DFT results

Q: What does DFT (PBEsol) give for ZrMnPt2 [#47] (remark: not the ground state)?
A: The longest Zr–X distance (X = first-shell neighbor) is 2.806 Å.